Calculated properties

Cs3CuO3 in P-1, #2
functional: r2SCAN+U
volume of the unit cell: 318.6 Å³
number of formula units Z: 2
volume per atom: 22.76 Å³

GaSBr in Pmn2_1, #31
functional: r2SCAN+rVV10
volume of the unit cell: 151.9 Å³
number of formula units Z: 2

Rb2MnHgCl6 in Fm-3m
functional: PBEsol
remark: not the ground state
volume of the unit cell: 1064 Å³
number of atoms in the cell: 40

Ba4ZrSnTi2O12 in Pmm2, #25
functional: rigid-ion Morse (force field)
remark: doubtful
unit cell volume (Z = 1): 272.7 Å³
volume per atom: 13.64 Å³

Y2Ir2Si in Immm, #71
functional: r²SCAN
unit cell volume: 197.0 Å³
number of atoms in the cell: 10
volume per atom: 19.70 Å³

Bi2Sb2Se3S3 in Cm, #8
functional: SevenNet-l3i5+D3(BJ) (machine-learned potential)
unit cell volume: 507.9 Å³
number of atoms in the cell: 20

LiFeP2O7 in P-1, #2
functional: r²SCAN
cell volume (Z = 2): 251.7 Å³

Tl2Hf3Se4Br6 in P-3, #147
functional: r2SCAN+rVV10
cell volume V (60 atoms): 1753 Å³

Zr2GeSiO8 in I-4, #82
functional: MACE-MPA-0+D3(BJ) (machine-learned potential)
unit cell volume: 249.7 Å³
number of formula units Z: 2
volume per atom: 10.41 Å³

InGa3Sb4 in Pm, #6
functional: PET-MAD-S 1.6 (machine-learned potential)
cell volume (8 atoms): 243.4 Å³

ThOHF in R-3m, #166
functional: r2SCAN+D4
cell volume V (hexagonal axes, 24 atoms): 310.0 Å³

SrHfO3 in Pnma
functional: PBEsol
volume of the conventional unit cell: 268.3 Å³
number of formula units Z: 4

HgZnSe2O8 in Pm, #6
functional: PBEsol
unit cell volume: 156.3 Å³
number of formula units Z: 1

Ta6IrSb in Pm-3, #200
functional: r²SCAN
unit cell volume (8 atoms): 141.6 Å³

MgHf2B6 in P6/mmm
functional: MS-B86bl
cell volume V (9 atoms): 88.36 Å³

Sr2NiH2O2 in Fmmm, #69
functional: r²SCAN
unit-cell volume (28 atoms): 423.6 Å³
volume per atom: 15.13 Å³

AgBiS2 in R-3m, #166
functional: optB88-vdW
volume of the conventional unit cell (hexagonal axes, 12 atoms): 277.6 Å³
volume per atom: 23.13 Å³

ThOS in P4/nmm, #129
functional: SCAN
unit-cell volume: 106.5 Å³
number of formula units Z: 2
volume per atom: 17.75 Å³

InB4NP4 in R3m, #160
functional: GFN1-xTB (tight binding)
volume of the unit cell (hexagonal axes, Z = 3): 399.0 Å³
volume per atom: 13.30 Å³

BP in Fmm2
functional: r2SCAN+rVV10
cell volume (Z = 4): 134.2 Å³

Ag4Au2TaNbSe3S5 in Pm, #6
functional: r2SCAN+SOC
unit cell volume (16 atoms): 444.7 Å³
volume per atom: 27.79 Å³

ZnCd3Te3Se in R3m, #160
functional: PET-OMat-S (machine-learned potential)
cell volume (hexagonal axes, 24 atoms): 790.0 Å³

BaZn2Sb2 in P-3m1, #164
functional: r2SCAN+D3(BJ)-ATM
conventional cell volume: 143.1 Å³
number of atoms in the cell: 5

Rb2KVF6 in Fm-3m, #225
functional: PBEsol
unit-cell volume (Z = 4): 689.5 Å³